| formula | symmetry | system | functional | result | experiment |
|---|---|---|---|---|---|
| TaCu2Al | P4/mmm | - | r²SCAN | lowest zone-centre optic mode frequency (negative when imaginary) 133.8 cm-1; isotropically averaged linear thermal expansion coefficient (TEC) at 300 K 10.27 ppm/°C; average Grüneisen parameter at 300 K 1.827; isobaric heat capacity Cp at T = 300 K 95.68 J/(mol K); entropy at 298.15 K 128.04 J/(mol K) | - |
| RhRuAl2 | Fm-3m | - | r²SCAN | lowest zone-centre optic mode frequency (negative when imaginary) 223.9 cm-1; isotropically averaged linear thermal expansion coefficient (TEC) at 300 K 7.381 ppm/°C; average Grüneisen parameter at 300 K 1.759; isobaric heat capacity Cp at T = 300 K 89.60 J/(mol K); entropy at 298.15 K 94.76 J/(mol K) | - |
| TeO3 | R-3c | at 6 GPa | PET-OMAD-S (machine-learned potential) | lowest zone-centre optic mode frequency (negative when imaginary) 169.7 cm-1; isotropically averaged linear thermal expansion coefficient (TEC) at 300 K 6.867 ppm/°C; basal-plane linear expansion coefficient α⊥ at 300 K 6.488 ppm/°C; c-axis coefficient of thermal expansion (CTE) at 300 K 7.625 ppm/°C; average Grüneisen parameter at 300 K 0.940; isobaric heat capacity Cp at T = 300 K 73.16 J/(mol K) | - |
| cubic RuPdSi | F-43m, #216 | - | PET-OMAD-S (machine-learned potential) | lowest zone-centre optic mode frequency (negative when imaginary) 218.8 cm-1; isotropically averaged linear thermal expansion coefficient (TEC) at 300 K 9.996 ppm/°C; average Grüneisen parameter at 300 K 2.519; isobaric heat capacity Cp at T = 300 K 68.58 J/(mol K); entropy at 298.15 K 82.32 J/(mol K) | - |
| Mg3AlB8 | P6/mmm | - | PET-OMAD-S (machine-learned potential) | lowest zone-centre optic mode frequency (negative when imaginary) 108.2 cm-1; isotropically averaged linear thermal expansion coefficient (TEC) at 300 K 9.398 ppm/°C; average Grüneisen parameter at 300 K 1.504; isobaric heat capacity Cp at T = 300 K 193.9 J/(mol K); entropy at 298.15 K 150.4 J/(mol K) | - |
| Zr3Hg | Pm-3n | - | PBEsol | lowest zone-centre optic mode frequency (negative when imaginary) 82.72 cm-1; isotropically averaged linear thermal expansion coefficient (TEC) at 300 K 8.992 ppm/°C; average Grüneisen parameter at 300 K 1.625; isobaric heat capacity Cp at T = 300 K 99.36 J/(mol K); entropy at 298.15 K 152.88 J/(mol K) | - |
| orthorhombic SiC (silicon carbide) | I212121, #24 | - | PBEsol | lowest zone-centre optic mode frequency (negative when imaginary) 223.5 cm-1; isotropically averaged linear thermal expansion coefficient (TEC) at 300 K 2.246 ppm/°C; average Grüneisen parameter at 300 K 0.543; isobaric heat capacity Cp at T = 300 K 31.00 J/(mol K); entropy at 298.15 K 23.42 J/(mol K) | SiC (phase not stated): linear thermal expansion coefficient = 4.3 10⁻⁶/K (fibre), Grüneisen parameter = 0.76 (high-temperature value, thermal expansion), heat capacity = 27 J/(mol K) (300 K), standard entropy = 3.95 cal/(mol K) (298 K) |
| tetragonal HfAu2 | I4/mmm, #139 | - | PET-OMAD-S (machine-learned potential) | lowest zone-centre optic mode frequency (negative when imaginary) 104.0 cm-1; isotropically averaged linear thermal expansion coefficient (TEC) at 300 K 11.24 ppm/°C; basal-plane linear expansion coefficient α⊥ at 300 K 12.78 ppm/°C; c-axis coefficient of thermal expansion (CTE) at 300 K 8.168 ppm/°C; average Grüneisen parameter at 300 K 2.434; isobaric heat capacity Cp at T = 300 K 75.09 J/(mol K) | - |
| cubic Ti3TaN | Pm-3m, #221 | - | PBEsol | lowest zone-centre optic mode frequency (negative when imaginary) 185.4 cm-1; isotropically averaged linear thermal expansion coefficient (TEC) at 300 K 5.625 ppm/°C; average Grüneisen parameter at 300 K 1.287; isobaric heat capacity Cp at T = 300 K 107.35 J/(mol K); entropy at 298.15 K 123.70 J/(mol K) | - |
| monoclinic InPS | P21/m, #11 | - | PET-OMAD-S (machine-learned potential) | lowest zone-centre optic mode frequency (negative when imaginary) 44.30 cm-1; isotropically averaged linear thermal expansion coefficient (TEC) at 300 K 13.34 ppm/°C; average Grüneisen parameter at 300 K 1.252; isobaric heat capacity Cp at T = 300 K 70.23 J/(mol K); entropy at 298.15 K 96.63 J/(mol K) | - |
| trigonal Mg2CdO3 | P-3m1, #164 | - | r²SCAN | lowest zone-centre optic mode frequency (negative when imaginary) 133.4 cm-1; isotropically averaged linear thermal expansion coefficient (TEC) at 300 K 10.90 ppm/°C; basal-plane linear expansion coefficient α⊥ at 300 K 11.23 ppm/°C; c-axis coefficient of thermal expansion (CTE) at 300 K 10.23 ppm/°C; average Grüneisen parameter at 300 K 1.669; isobaric heat capacity Cp at T = 300 K 121.26 J/(mol K) | - |
| rhombohedral B2PN | R3m, #160 | - | PET-OMAD-S (machine-learned potential) | lowest zone-centre optic mode frequency (negative when imaginary) 287.9 cm-1; isotropically averaged linear thermal expansion coefficient (TEC) at 300 K 4.320 ppm/°C; basal-plane linear expansion coefficient α⊥ at 300 K 5.791 ppm/°C; c-axis coefficient of thermal expansion (CTE) at 300 K 1.379 ppm/°C; average Grüneisen parameter at 300 K 1.107; isobaric heat capacity Cp at T = 300 K 52.72 J/(mol K) | - |
| stannite Cu2HgSiTe4 | - | - | r²SCAN | lowest zone-centre optic mode frequency (negative when imaginary) 36.70 cm-1; isotropically averaged linear thermal expansion coefficient (TEC) at 300 K 10.08 ppm/°C; average Grüneisen parameter at 300 K 1.147; isobaric heat capacity Cp at T = 300 K 192.40 J/(mol K); entropy at 298.15 K 335.52 J/(mol K) | - |
| NbAl | P21/m | - | PBEsol | lowest zone-centre optic mode frequency (negative when imaginary) 157.9 cm-1; isotropically averaged linear thermal expansion coefficient (TEC) at 300 K 7.393 ppm/°C; average Grüneisen parameter at 300 K 1.455; isobaric heat capacity Cp at T = 300 K 46.14 J/(mol K); entropy at 298.15 K 52.58 J/(mol K) | - |
| orthorhombic BeCdSSe | Pmm2, #25 | - | PBEsol | lowest zone-centre optic mode frequency (negative when imaginary) 83.48 cm-1; average electronic part of the relative permittivity 6.517; isotropically averaged linear thermal expansion coefficient (TEC) at 300 K 6.578 ppm/°C; average Grüneisen parameter at 300 K 0.772; isobaric heat capacity Cp at T = 300 K 87.52 J/(mol K); entropy at 298.15 K 117.08 J/(mol K) | - |
| monoclinic VAs2 (vanadium diarsenide) | C2/m, #12 | - | PBEsol | lowest zone-centre optic mode frequency (negative when imaginary) 131.3 cm-1; isotropically averaged linear thermal expansion coefficient (TEC) at 300 K 8.486 ppm/°C; average Grüneisen parameter at 300 K 1.425; isobaric heat capacity Cp at T = 300 K 68.64 J/(mol K); entropy at 298.15 K 79.50 J/(mol K) | - |